Task: estimate the PBEsol+DMFT result for VCo2 (space group Immm).
Answer: Sommerfeld parameter γ 17.091 mJ/(mol K²)